{"compound": "Th6Mn23-type Fe23Zr6", "space_group": "Fm-3m, cubic", "method": "r2SCAN, quasi-harmonic to first order, at constant pressure, with the electrons' part, if any", "C_p(300 K) from r2SCAN [J/(mol K)]": 684}